Simulation summary

PBEsol+DMFT predicts that Fe1 Mg1 Sc2 (space group No. 123) (-2% biaxial strain in the (001) plane) has an electronic specific-heat coefficient γ of 5.324 mJ/(mol K²).
r²SCAN predicts that CaCuAs2 (space group Cmcm) has an energy above the hull (EAH) of 72 meV per atom, a cohesion energy of 3.57 eV/atom, a DOS at the Fermi level of 0.27 per eV per atom, an unenhanced Sommerfeld coefficient γ of 2.52 mJ/(mol K²) and a mass density of 5.31 g/cm3.
PBEsol+DMFT gives Co1 Mo4 Ti1 (space group No. 12) an electronic specific-heat coefficient γ of 32.652 mJ/(mol K²).
r2SCAN+rVV10 gives Ba2 Ca1 La1 Te4 (space group No. 10) an energy above the hull (EAH) of 32 meV per atom, a cohesion energy of 4.58 eV/atom, a DOS at the Fermi level of 0.30 per eV per atom, an unenhanced Sommerfeld coefficient γ of 5.68 mJ/(mol K²), a mass density of 5.35 g/cm3 and a SOC-corrected formation energy of -1.960 eV/atom.
PBEsol predicts that GeSSe (space group I212121) has a wavenumber of the lowest-lying optical phonon at the Brillouin zone centre (negative if imaginary) of 48.05 cm⁻¹, a mean high-frequency relative permittivity of 7.074, an average linear CTE at 300 K of 13.22 ×10⁻⁶ K⁻¹, an average Grüneisen parameter at 300 K of 0.461, a constant-pressure heat capacity (Cp) at 300 K of 68.82 J/(mol K) and an absolute entropy at 298.15 K of 103.41 J/(mol K).
r²SCAN predicts that C2 Nb1 Y2 (space group No. 15) has an energy above the hull (EAH) of 0.0 meV per atom, a cohesion energy of 6.52 eV/atom, a DOS at the Fermi level of 0.41 per eV per atom, an unenhanced Sommerfeld coefficient γ of 4.85 mJ/(mol K²) and a mass density of 5.60 g/cm3.
r2SCAN+rVV10 predicts that BaAsF (space group Cmcm) has an isochoric heat capacity CV at T = 50 K of 27.6 J/(mol K), an isochoric heat capacity CV at T = 100 K of 51.3 J/(mol K), an isochoric heat capacity CV at T = 200 K of 66.9 J/(mol K), an isochoric heat capacity CV at T = 298 K of 71.1 J/(mol K), an isochoric heat capacity CV at T = 600 K of 73.8 J/(mol K) and an isochoric heat capacity CV at T = 1000 K of 74.4 J/(mol K).
PBEsol+DMFT gives Pt3Ni3Mg2 (space group Pmmm) an electronic specific-heat coefficient γ of 53.504 mJ/(mol K²).
PBEsol+DMFT predicts that Ta5 V2 (space group No. 139) has an electronic specific-heat coefficient γ of 28.063 mJ/(mol K²).
r²SCAN predicts that Rh2 Sn3 Y3 (space group No. 189) has an energy above the hull (EAH) of 85 meV per atom, a cohesion energy of 4.97 eV/atom, a DOS at the Fermi level of 0.54 per eV per atom, an unenhanced Sommerfeld coefficient γ of 10.16 mJ/(mol K²), a mass density of 7.53 g/cm3 and a SOC-corrected formation energy of -0.841 eV/atom.
r²SCAN predicts that Ag1 La2 Y1 (space group No. 99) has an energy above the hull (EAH) of 14 meV per atom, a cohesion energy of 3.86 eV/atom, a DOS at the Fermi level of 0.84 per eV per atom, an unenhanced Sommerfeld coefficient γ of 7.96 mJ/(mol K²) and a mass density of 6.31 g/cm3.
r²SCAN gives amorphous Ni50W50 (remark: a learned potential made the glass) a DOS at the Fermi level of 0.84 per eV per atom and an unrenormalized Sommerfeld coefficient γ of 2.4 ×10⁻⁴ k_B/K per atom.